Computed values

[r2SCAN+rVV10 with HSE06 band edges] R3m Ga3PO7(11-20) on Fm-3m KCl(100): VBO (Ga3PO7 − KCl) = 0.162 eV, CBO (Ga3PO7 − KCl) = -0.965 eV
[DFT (r2SCAN)] Ni3Si4 (R-3m): r2SCAN electron-phonon resistivity at 300 K in the lowest-resistivity direction = 8.71 μΩ cm, maximum-to-minimum directional resistivity ratio from the r²SCAN functional = 2.82, phonon-limited resistivity at 77 K from the Ziman formula (r2SCAN) = 1.57 μΩ cm, temperature coefficient of resistivity (TCR) due to electron-phonon scattering at 300 K, calculated with r2SCAN = 0.377 % per K, τ_Drude (300 K, r2SCAN) = 9.9 fs, plasma energy ħω_p (r2SCAN) = 6.68 eV
[DFT (r2SCAN)] TiIrPdZn (I-4m2): density of electronic states at εF = 0.32 per eV per atom
[DFT (r2SCAN)] SrCu(SeO3)2 (C2/c), at a temperature of 300 K: frequency at which the normalised accumulated lattice thermal conductivity for 100 nm crystallites reaches 50% = 60 1/cm, frequency at which the normalised accumulated lattice thermal conductivity for 100 nm crystallites reaches 90% = 204 1/cm
[r2SCAN + SOC] La2CoAg (Amm2): orbital magnetic moment of cobalt with spins along c = 0.077 μB, m_orb(Co) for M ∥ b = 0.072 μB
[DFT (r2SCAN)] AuRhSnSe3 (Cmcm): spectral reflectance R(λ) at 450 nm = 44 %, spectral reflectance R(λ) at 550 nm = 43 %, spectral reflectance R(λ) at 633 nm = 47 %, spectral reflectance R(λ) at 650 nm = 48 %
[DFT (PBEsol)] LaPdGa (Imm2): longitudinal wave speed cL in a polycrystal = 3.763 km s⁻¹, transverse wave speed cT in a polycrystalline solid = 1.699 km s⁻¹, Debye temperature ΘD from the average sound velocity = 206.3 K
[DFT (r2SCAN)] YPd3Zn9 (C2/m): unscreened free-carrier plasma energy ħω_p = 4.51 eV, smallest eigenvalue of the unscreened plasma frequency tensor = 4.02 eV, first (lowest) plasmon energy = 12.52 eV, −ε1/ε2 at 633 nm = 1.2, αs (opaque sample) = 27 %, VLT (10 nm film) = 35 %
[DFT (r2SCAN)] Ti2Nb2GaC3 (P63/mmc): Im ε_inter at ħω = 3 eV = 13, Im ε_inter at ħω = 5 eV = 11
[DFT (r2SCAN)] Y2Pd2O7 (Fd-3m): density ρ = 6.40 g/cm^3, decomposition energy ΔEd (compound minus competing phases) = -116 meV/atom, cohesive energy (E_coh) = 5.44 eV/atom
[DFT (r2SCAN)] Ba2CdGa7 (P-4m2): main component Vzz of the EFG tensor at Ba = 4.15 ×10²¹ V/m², asymmetry parameter of the electric field gradient at Ba = 0.61, magnitude of e²qQ/h at the Ba site = 23.7 MHz, max. NQR freq. (Ba) = 12.5 MHz, main component Vzz of the EFG tensor at Cd = -7.79 ×10²¹ V/m², asymmetry parameter of the electric field gradient at Cd = 0.00
[DFT (r2SCAN)] BaAg2CrS4 (I-42m): calculated bandgap energy = 0.50 eV